Simulation summary

When a neutral Mo vacancy in Mo2C in Pbcn (Mo-rich) is calculated with r2SCAN, the formation energy without structural relaxation is 2.89 eV and the change in total magnetic moment is 0.0 μ_B. When a neutral fluorine-site vacancy (VF) in BiCuF6 in R-3 (F-rich) is calculated with r2SCAN, the formation energy without structural relaxation is 2.53 eV and the change in total magnetic moment is 1 μ_B. We ran r2SCAN on a neutral Ba vacancy in BaSr4O5 in C2/m (Ba-rich) and found that its formation energy without structural relaxation is 8.83 eV. We ran r2SCAN on a neutral yttrium-site vacancy (VY) in Y3Au7Ga4 in C2/m (lattice site 2a (0 0 0), μ_Y at the Y-rich limit) and found that its formation energy without structural relaxation is 3.10 eV. When a neutral silicon-site vacancy (v_{Si}) in hexagonal vanadium disilicide (Si-rich) is calculated with r2SCAN, the formation energy without structural relaxation is 2.66 eV. When a neutral In vacancy in In7AlSb8 in F-43m (site 4a at 0 0 0, In-rich) is calculated with r2SCAN+rVV10, the formation energy without structural relaxation is 3.18 eV. When a neutral Ge vacancy in Pt3Ge2 in Cmcm (site 4a at 0 0 0, Ge-rich) is calculated with r2SCAN, the formation energy without structural relaxation is 1.51 eV and the change in total magnetic moment is 0.0 μ_B. We ran r2SCAN on a neutral sulfur-site vacancy (VS) in AgMg2AlS4 in I-42m (S-rich) and found that its formation energy without structural relaxation is 4.73 eV and its change in total magnetic moment is 0.0 μ_B. We ran r2SCAN on a neutral Ca vacancy in K2NiF4-type Ca2GeO4 in I4/mmm (Ca-rich) (remark: Another defect let the crystal relax to a form that is 4 meV per atom lower, so the crystal is unstable at 0 K) and found that its formation energy without structural relaxation is 10.37 eV. We ran r2SCAN on a neutral tin-site vacancy (VSn) in Ruddlesden-Popper distrontium stannate in I4/mmm (Sn-rich) and found that its formation energy without structural relaxation is 12.21 eV and its change in total magnetic moment is 2 μ_B. We ran r2SCAN+rVV10 on a neutral Cl vacancy in Ba8As4Br3Cl in R-3m (Cl-rich) and found that its formation energy without structural relaxation is 4.88 eV and its change in total magnetic moment is 1 μ_B. When a neutral Te vacancy in Tl7Ag36Te22 in Fm-3m (site 48i at 0.5 0.16 0.16, Te-rich) is calculated with r2SCAN+rVV10, the formation energy without structural relaxation is 1.90 eV and the change in total magnetic moment is 0.0 μ_B. When a neutral oxygen-site vacancy (VO) in Pu(HPO3)2 in P-3m1 (O-rich) is calculated with r2SCAN+rVV10, the formation energy without structural relaxation is 5.00 eV and the change in total magnetic moment is 0.0 μ_B. When a neutral Er vacancy in ErRh3B in Pm-3m (Er-rich) is calculated with r2SCAN, the formation energy without structural relaxation is 6.73 eV. We ran r2SCAN on a neutral scandium-site vacancy (VSc) in Sc5Ge4 in Pnma (Sc-rich growth conditions, 4c site at fractional coordinates (0.21, 0.25, 0.0)) and found that its formation energy without structural relaxation is 3.21 eV and its change in total magnetic moment is 0.0 μ_B. When a neutral yttrium-site vacancy (VY) in Y3Pt2Ga9 in Immm (4i site at (0, 0, 0.32), Y-rich conditions) is calculated with r2SCAN, the formation energy without structural relaxation is 3.52 eV and the change in total magnetic moment is 0.0 μ_B. When a neutral arsenic-site vacancy (VAs) in B1 dysprosium monoarsenide (As-rich) is calculated with r2SCAN, the formation energy without structural relaxation is 3.83 eV. When a neutral yttrium-site vacancy (VY) in Y3Sc2Al3O12 garnet (Y-rich) is calculated with r2SCAN, the formation energy without structural relaxation is 16.18 eV and the change in total magnetic moment is 3 μ_B.